* crystalline IrW on amorphous HfSiO4 with 2 O/nm² between them: r²SCAN (remark: a learned potential made the glass; this method failed its lab check) EWF 4.884 eV